Calculated properties

crystal, symmetry, theory, result
europium thorium arsenide EuThAs2, No. 166, r2SCAN+rVV10, magnetic moment per atom 0.00 Bohr magnetons per atom
SrCaMgAl3Si3P, No. 6, DFT (r2SCAN), E_form -0.53 eV per atom